First-principles data

When silica [Ama2] is calculated with HSE06+BSE, the binding energy E_b of the lowest-energy direct exciton is 1.481 eV, the R at 589 nm is 4.206 % and the 589 nm refractive index is 1.516. In experiments on SiO2 (quartz, P3121), the refractive index is 1.553 (at 589.3 nm, 293 K). In experiments on SiO2 (α-quartz, P3121), the exciton binding energy is 0.6 eV (single crystal, approximate, absorption edge minus first exciton peak).
When scheelite-type yttrium orthovanadate [I41/a] (+2.4% biaxial strain in the (100) plane, other dimensions held) is calculated with HSE06+BSE, the binding energy E_b of the lowest-energy direct exciton is 1.111 eV, the optical gap (lowest bright exciton) is 3.744 eV and the 589 nm refractive index with excitonic contributions included is 2.240. In the lab, unstrained YVO4 (zircon type, I41/amd) shows a refractive index of 1.98 (at 589 nm, synthetic).
We ran HSE06+BSE on m-lanthanum niobate (+2% biaxial strain in the (010) plane) (remark: doubtful) and found that its binding energy E_b of the lowest-energy direct exciton is 0.644 eV, its optical gap (lowest bright exciton) is 4.719 eV and its 589 nm refractive index with excitonic contributions included is 2.190. Measurements on unstrained LaNbO4 (fergusonite, C2/c) find a refractive index of 2.077 (single crystal, least principal value).
We ran HSE06+BSE on Cs1 I6 Mn1 Sc1 [P312] and found that its binding energy E_b of the lowest-energy direct exciton is 1.073 eV and its optical gap (lowest bright exciton) is 2.448 eV.
When Li8SnPbO8 [Amm2] (on the lattice of Li8SnGeO8) is calculated with G0W0+BSE, the binding energy E_b of the lowest-energy direct exciton is 1.061 eV, the optical gap (lowest bright exciton) is 3.259 eV and the 589 nm refractive index with excitonic contributions included is 1.914.
We ran HSE06+BSE on Cl4 Cs1 In1 K2 [P2/m] (on the lattice of RbK2InCl4) and found that its binding energy E_b of the lowest-energy direct exciton is 1.011 eV, its optical gap (lowest bright exciton) is 3.382 eV and its 589 nm refractive index with excitonic contributions included is 2.001.
We ran HSE06+BSE on La1 O2 [C2/m] (remark: doubtful) and found that its binding energy E_b of the lowest-energy direct exciton is 1.958 eV, its optical gap (lowest bright exciton) is 3.390 eV and its 589 nm refractive index with excitonic contributions included is 2.036.
We ran HSE06+BSE on Hf1 Nb1 O8 Sr1 V1 [Cm] and found that its binding energy E_b of the lowest-energy direct exciton is 1.699 eV, its optical gap (lowest bright exciton) is 3.752 eV and its 589 nm refractive index with excitonic contributions included is 1.986.